{"formula": "NbSn2", "sg": "Fddd, no. 70", "xc": "r²SCAN", "vibrational free energy at 50 K [meV atom⁻¹]": 23, "vibrational free energy at 100 K [meV atom⁻¹]": 17, "vibrational free energy at 200 K [meV atom⁻¹]": -8, "vibrational free energy at 298 K [meV atom⁻¹]": -44, "vibrational free energy at 600 K [meV atom⁻¹]": -199, "vibrational free energy at 1000 K [meV atom⁻¹]": -464}
{"formula": "CoInGaO4", "sg": "Imma, no. 74", "xc": "r²SCAN+U", "vibrational free energy at 50 K [meV atom⁻¹]": 64, "vibrational free energy at 100 K [meV atom⁻¹]": 63, "vibrational free energy at 200 K [meV atom⁻¹]": 54, "vibrational free energy at 298 K [meV atom⁻¹]": 38, "vibrational free energy at 600 K [meV atom⁻¹]": -47, "vibrational free energy at 1000 K [meV atom⁻¹]": -216}
{"formula": "AgAlTeSe", "sg": "Cc, no. 9", "xc": "r²SCAN+rVV10", "vibrational free energy at 50 K [meV atom⁻¹]": 28, "vibrational free energy at 100 K [meV atom⁻¹]": 21, "vibrational free energy at 200 K [meV atom⁻¹]": -4, "vibrational free energy at 298 K [meV atom⁻¹]": -40, "vibrational free energy at 600 K [meV atom⁻¹]": -194, "vibrational free energy at 1000 K [meV atom⁻¹]": -456}
{"formula": "BaSr3Co4O12", "sg": "P1", "xc": "r²SCAN+U", "vibrational free energy at 50 K [meV atom⁻¹]": 64, "vibrational free energy at 100 K [meV atom⁻¹]": 62, "vibrational free energy at 200 K [meV atom⁻¹]": 52, "vibrational free energy at 298 K [meV atom⁻¹]": 34, "vibrational free energy at 600 K [meV atom⁻¹]": -56, "vibrational free energy at 1000 K [meV atom⁻¹]": -232}
{"formula": "SnS2", "sg": "Fd-3m, no. 227", "xc": "r²SCAN", "vibrational free energy at 50 K [meV atom⁻¹]": 38, "vibrational free energy at 100 K [meV atom⁻¹]": 35, "vibrational free energy at 200 K [meV atom⁻¹]": 20, "vibrational free energy at 298 K [meV atom⁻¹]": -6, "vibrational free energy at 600 K [meV atom⁻¹]": -125, "vibrational free energy at 1000 K [meV atom⁻¹]": -343}
{"formula": "As2Se2S", "sg": "C2/m, no. 12", "xc": "r²SCAN+rVV10", "vibrational free energy at 50 K [meV atom⁻¹]": 27, "vibrational free energy at 100 K [meV atom⁻¹]": 21, "vibrational free energy at 200 K [meV atom⁻¹]": -2, "vibrational free energy at 298 K [meV atom⁻¹]": -37, "vibrational free energy at 600 K [meV atom⁻¹]": -186, "vibrational free energy at 1000 K [meV atom⁻¹]": -443}
{"formula": "BiCuP2Se6", "sg": "R-3, no. 148", "xc": "r²SCAN+rVV10", "vibrational free energy at 50 K [meV atom⁻¹]": 31, "vibrational free energy at 100 K [meV atom⁻¹]": 25, "vibrational free energy at 200 K [meV atom⁻¹]": 1, "vibrational free energy at 298 K [meV atom⁻¹]": -33, "vibrational free energy at 600 K [meV atom⁻¹]": -180, "vibrational free energy at 1000 K [meV atom⁻¹]": -433}
{"formula": "potarite (PdHg)", "sg": "P4/mmm", "xc": "r²SCAN", "vibrational free energy at 50 K [meV atom⁻¹]": 17, "vibrational free energy at 100 K [meV atom⁻¹]": 9, "vibrational free energy at 200 K [meV atom⁻¹]": -21, "vibrational free energy at 298 K [meV atom⁻¹]": -64, "vibrational free energy at 600 K [meV atom⁻¹]": -238, "vibrational free energy at 1000 K [meV atom⁻¹]": -529}
{"formula": "Ba6SeS5", "sg": "C2/m", "xc": "r²SCAN+rVV10", "vibrational free energy at 50 K [meV atom⁻¹]": 23, "vibrational free energy at 100 K [meV atom⁻¹]": 17, "vibrational free energy at 200 K [meV atom⁻¹]": -8, "vibrational free energy at 298 K [meV atom⁻¹]": -44, "vibrational free energy at 600 K [meV atom⁻¹]": -199, "vibrational free energy at 1000 K [meV atom⁻¹]": -465}
{"formula": "In2IrO6", "sg": "P4_2/mnm, no. 136", "xc": "r²SCAN", "vibrational free energy at 50 K [meV atom⁻¹]": 66, "vibrational free energy at 100 K [meV atom⁻¹]": 65, "vibrational free energy at 200 K [meV atom⁻¹]": 55, "vibrational free energy at 298 K [meV atom⁻¹]": 38, "vibrational free energy at 600 K [meV atom⁻¹]": -50, "vibrational free energy at 1000 K [meV atom⁻¹]": -222}
{"formula": "PdAl2", "sg": "Fm-3m, no. 225", "xc": "r²SCAN", "vibrational free energy at 50 K [meV atom⁻¹]": 38, "vibrational free energy at 100 K [meV atom⁻¹]": 36, "vibrational free energy at 200 K [meV atom⁻¹]": 21, "vibrational free energy at 298 K [meV atom⁻¹]": -4, "vibrational free energy at 600 K [meV atom⁻¹]": -121, "vibrational free energy at 1000 K [meV atom⁻¹]": -336}
{"formula": "Gd4GeO8", "sg": "Pnma, no. 62", "xc": "r²SCAN", "vibrational free energy at 50 K [meV atom⁻¹]": 60, "vibrational free energy at 100 K [meV atom⁻¹]": 58, "vibrational free energy at 200 K [meV atom⁻¹]": 46, "vibrational free energy at 298 K [meV atom⁻¹]": 27, "vibrational free energy at 600 K [meV atom⁻¹]": -69, "vibrational free energy at 1000 K [meV atom⁻¹]": -252}
{"formula": "A15 V3Pt", "xc": "r²SCAN", "vibrational free energy at 50 K [meV atom⁻¹]": 36, "vibrational free energy at 100 K [meV atom⁻¹]": 34, "vibrational free energy at 200 K [meV atom⁻¹]": 19, "vibrational free energy at 298 K [meV atom⁻¹]": -6, "vibrational free energy at 600 K [meV atom⁻¹]": -126, "vibrational free energy at 1000 K [meV atom⁻¹]": -343}
{"formula": "Li4Ca2MgSi2N6", "sg": "C2/m, no. 12", "xc": "r²SCAN", "vibrational free energy at 50 K [meV atom⁻¹]": 82, "vibrational free energy at 100 K [meV atom⁻¹]": 82, "vibrational free energy at 200 K [meV atom⁻¹]": 77, "vibrational free energy at 298 K [meV atom⁻¹]": 66, "vibrational free energy at 600 K [meV atom⁻¹]": -1, "vibrational free energy at 1000 K [meV atom⁻¹]": -142}
{"formula": "La2AlCrO6", "sg": "C2/m, no. 12", "xc": "r²SCAN+U", "vibrational free energy at 50 K [meV atom⁻¹]": 66, "vibrational free energy at 100 K [meV atom⁻¹]": 64, "vibrational free energy at 200 K [meV atom⁻¹]": 56, "vibrational free energy at 298 K [meV atom⁻¹]": 40, "vibrational free energy at 600 K [meV atom⁻¹]": -46, "vibrational free energy at 1000 K [meV atom⁻¹]": -215}
{"formula": "Mn3Sb4(N2H4)2(OH)2S8", "sg": "P-1", "xc": "r²SCAN+rVV10", "vibrational free energy at 50 K [meV atom⁻¹]": 139, "vibrational free energy at 100 K [meV atom⁻¹]": 137, "vibrational free energy at 200 K [meV atom⁻¹]": 125, "vibrational free energy at 298 K [meV atom⁻¹]": 106, "vibrational free energy at 600 K [meV atom⁻¹]": 18, "vibrational free energy at 1000 K [meV atom⁻¹]": -145}
{"formula": "Li2MnF5", "sg": "C2/c", "xc": "r²SCAN+U", "vibrational free energy at 50 K [meV atom⁻¹]": 57, "vibrational free energy at 100 K [meV atom⁻¹]": 55, "vibrational free energy at 200 K [meV atom⁻¹]": 45, "vibrational free energy at 298 K [meV atom⁻¹]": 27, "vibrational free energy at 600 K [meV atom⁻¹]": -66, "vibrational free energy at 1000 K [meV atom⁻¹]": -247}
{"formula": "Sc3P", "sg": "Pnma, no. 62", "xc": "r²SCAN", "vibrational free energy at 50 K [meV atom⁻¹]": 38, "vibrational free energy at 100 K [meV atom⁻¹]": 35, "vibrational free energy at 200 K [meV atom⁻¹]": 21, "vibrational free energy at 298 K [meV atom⁻¹]": -3, "vibrational free energy at 600 K [meV atom⁻¹]": -120, "vibrational free energy at 1000 K [meV atom⁻¹]": -334}
{"formula": "GdMnO3", "sg": "Pnma, no. 62", "xc": "r²SCAN+U", "vibrational free energy at 50 K [meV atom⁻¹]": 60, "vibrational free energy at 100 K [meV atom⁻¹]": 59, "vibrational free energy at 200 K [meV atom⁻¹]": 49, "vibrational free energy at 298 K [meV atom⁻¹]": 32, "vibrational free energy at 600 K [meV atom⁻¹]": -58, "vibrational free energy at 1000 K [meV atom⁻¹]": -234}
{"formula": "AgAlSeS", "sg": "Cc", "xc": "r²SCAN", "vibrational free energy at 50 K [meV atom⁻¹]": 36, "vibrational free energy at 100 K [meV atom⁻¹]": 31, "vibrational free energy at 200 K [meV atom⁻¹]": 10, "vibrational free energy at 298 K [meV atom⁻¹]": -21, "vibrational free energy at 600 K [meV atom⁻¹]": -158, "vibrational free energy at 1000 K [meV atom⁻¹]": -397}
{"formula": "ThNBr", "sg": "P4/nmm", "xc": "r²SCAN+rVV10", "vibrational free energy at 50 K [meV atom⁻¹]": 43, "vibrational free energy at 100 K [meV atom⁻¹]": 39, "vibrational free energy at 200 K [meV atom⁻¹]": 21, "vibrational free energy at 298 K [meV atom⁻¹]": -7, "vibrational free energy at 600 K [meV atom⁻¹]": -132, "vibrational free energy at 1000 K [meV atom⁻¹]": -356}
{"formula": "Ag3(AsO4)2", "sg": "P21/c", "xc": "r²SCAN", "vibrational free energy at 50 K [meV atom⁻¹]": 63, "vibrational free energy at 100 K [meV atom⁻¹]": 60, "vibrational free energy at 200 K [meV atom⁻¹]": 48, "vibrational free energy at 298 K [meV atom⁻¹]": 27, "vibrational free energy at 600 K [meV atom⁻¹]": -73, "vibrational free energy at 1000 K [meV atom⁻¹]": -260}
{"formula": "CsNdHgSe3", "sg": "Cmcm", "xc": "r²SCAN+rVV10", "vibrational free energy at 50 K [meV atom⁻¹]": 17, "vibrational free energy at 100 K [meV atom⁻¹]": 9, "vibrational free energy at 200 K [meV atom⁻¹]": -23, "vibrational free energy at 298 K [meV atom⁻¹]": -66, "vibrational free energy at 600 K [meV atom⁻¹]": -243, "vibrational free energy at 1000 K [meV atom⁻¹]": -537}
{"formula": "GaAl2VO6", "sg": "R3, no. 146", "xc": "r²SCAN+U", "vibrational free energy at 50 K [meV atom⁻¹]": 81, "vibrational free energy at 100 K [meV atom⁻¹]": 81, "vibrational free energy at 200 K [meV atom⁻¹]": 76, "vibrational free energy at 298 K [meV atom⁻¹]": 66, "vibrational free energy at 600 K [meV atom⁻¹]": 0.0, "vibrational free energy at 1000 K [meV atom⁻¹]": -140}